1. Ga2Al2As3Sb in C2, -3% biaxial strain in the (001) plane: DFT-HSE06 calculated Eg^dir 1.445 eV, strain energy 18.86 meV per atom, mean in-plane normal stress in the tension-positive convention -4.239 GPa
2. Ca4Cu in C2/m: DFT-r2SCAN Ca 3d projected DOS at the Fermi level (states/eV per Ca atom) 0.62, Cu 3d projected DOS at the Fermi level (states/eV per Cu atom) 0.052
3. NiAgCu2 in P2/m: EAM (force field) (remark: without LO-TO splitting) highest optical phonon frequency at Γ 252 cm-1
4. Y2MgCu3 in P-3m1: DFT-r2SCAN electron occupation of the 4d subshell per yttrium atom 2.5, EF-referenced center of mass of the occupied Y 4d partial DOS -2.00 eV, electron occupation of the 3d subshell per copper atom 9.7, EF-referenced center of mass of the occupied Cu 3d partial DOS -3.10 eV
5. La2AuTe4 in P21/m: r2SCAN+rVV10 average QTAIM atomic volume of La 23.4 Å³, average QTAIM atomic volume of Au 24.3 Å³, average QTAIM atomic volume of Te 36.5 Å³
6. YZrF6 in Fm-3m: SevenNet-0 (machine-learned potential) lowest zone-center optical phonon frequency (negative if imaginary) 43.93 cm-1
7. CrMo2Se2S4 in R3m: r2SCAN+rVV10 mean Bader charge on chromium atoms 1.10 e, mean Bader charge on molybdenum atoms 1.32 e, mean Bader charge on selenium atoms -0.54 e, mean Bader charge on sulfur atoms -0.66 e
8. Mg4TiZn5 in P4/mmm: DFT-r2SCAN position of the reflectivity dip 420 nm, reflectivity at the dip wavelength 66 %
9. MgTa4Se8 in P6_3/mmc: DFT-r2SCAN unscreened Drude plasma frequency ħω_p 1.24 eV, ħω of the lowest plasmon 0.56 eV, width of the transparency window above the plasmon 0.59 eV, fraction of incident sunlight absorbed by an opaque specimen 70 %, visible light transmittance of a 10 nm film 56 %, width of the hyperbolic frequency range 0.00 eV
10. La2N2Te in C2/c: DFT-r2SCAN La-site Vzz -9.62 ×10²¹ V/m², EFG asymmetry (La) 0.80, abs(CQ) for La 47.9 MHz, frequency of the uppermost La NQR line 9.57 MHz, N-site Vzz 5.04 ×10²¹ V/m², EFG asymmetry (N) 0.20
11. V6F13 in P-1: r2SCAN+U heat of formation -3.0 eV per atom
12. (10-14)-oriented NZP-type CaTi4(PO4)6 surface, O-terminated, with Ti2O3, O and PO beneath: DFT-r2SCAN occupied surface-state energy relative to the VBM 0.63 eV, depth of empty surface states below the conduction band minimum 0.18 eV, isotropic surface stress f (tensile positive) 0.5 N/m
13. MnCo2 in C2/m: DFT-r2SCAN net spin moment 2.4 μB/atom
14. Li2AgF4 in C2/c: DFT-r2SCAN average QTAIM atomic volume of Li 2.8 Å³, average QTAIM atomic volume of Ag 16.7 Å³, average QTAIM atomic volume of F 13.5 Å³
15. MgPtAl3 in P2_1/m: DFT-r2SCAN D(EF) with spin-orbit interaction 0.36 per eV per atom, E_coh (SOC) 4.08 eV per atom
16. GdZnGa in P6_3/mmc: DFT-r2SCAN optical dielectric constant (real part, 633 nm) -1.7, imaginary part of the dielectric function at 633 nm 16